DFT results

Zn4CdO5 [I-4m2] by r2SCAN -> cell volume V 253.6 Å³, number of formula units Z 2
BeNaBP2 [I-4m2] by r2SCAN -> unit-cell volume (Z = 2) 150.2 Å³
defect chalcopyrite mercury gallium sulfide [I-4] by r2SCAN+rVV10 -> unit cell volume (Z = 2) 313.3 Å³
Ni4HfMg [F-43m] by OFR2 -> cell volume 307.2 Å³, number of formula units Z 4
RuLaBa2O6 [R-3] by r2SCAN (remark: not the ground state) -> volume of the conventional unit cell (hexagonal axes, Z = 3) 470.7 Å³
cubic zinc telluride by PBE+D3(BJ) -> cell volume 232.4 Å³, number of atoms in the cell 8
Au2CdPd [F222] by r2SCAN+SOC -> cell volume (16 atoms) 273.7 Å³, volume per atom 17.11 Å³
Pb5S4Se [R-3m] by PBEsol -> unit-cell volume (hexagonal axes) 786.6 Å³, number of atoms in the cell 30, volume per atom 26.22 Å³
IrNbTa2 [Fm-3m] by PET-MAD-S 1.6 (machine-learned potential) -> unit cell volume (16 atoms) 267.3 Å³
Al3Nb3C5 [P63/mmc] by r2SCAN -> volume of the conventional unit cell 246.3 Å³, number of formula units Z 2
KCuNb3O9 [Pnc2] by r2SCAN+U -> volume of the conventional unit cell 691.0 Å³, number of formula units Z 4
Ag2In2Si [Cm] by PBEsol -> volume of the conventional unit cell 194.8 Å³, number of atoms in the cell 10, volume per atom 19.48 Å³
MnI2 [Pnnm] by r2SCAN+U+rVV10 -> cell volume (Z = 2) 201.3 Å³
Mo5MgSe8 [F-43m] by LDA -> unit cell volume 1156 Å³, number of atoms in the cell 56
Nb3Ta5 [P4/mmm] by SOGGA -> cell volume V (8 atoms) 140.2 Å³
SnMgK2S4 [I-42m] by HSE06 -> volume of the conventional unit cell (16 atoms) 408.1 Å³, volume per atom 25.50 Å³
FeSi4As3P [P1] by PBEsol -> unit-cell volume 153.6 Å³, number of atoms in the cell 9
Ni2Pt2SiGe3 [Pm] by PBEsol -> cell volume 114.9 Å³, number of atoms in the cell 8
AuAgSr2AsPO8 [Amm2] by r2SCAN0+SOC -> unit-cell volume 405.3 Å³, number of atoms in the cell 28
CrCaF6 [Fm-3m] by OFR2 -> volume of the conventional unit cell 532.8 Å³, number of atoms in the cell 32
Ga4InSb5 [R3m] by PET-OMAD-S (machine-learned potential) -> cell volume (hexagonal axes) 891.3 Å³, number of formula units Z 3
CoMnS2 [R3m] by r2SCAN+rVV10 -> unit cell volume (hexagonal axes) 230.2 Å³, number of atoms in the cell 12, volume per atom 19.18 Å³
Cs4KCuBi2 [R-3m] by BEEF-vdW -> unit cell volume (hexagonal axes, 24 atoms) 1194 Å³
V2CaSiO6 [Cc] by r2SCAN+U -> volume of the unit cell (40 atoms) 464.0 Å³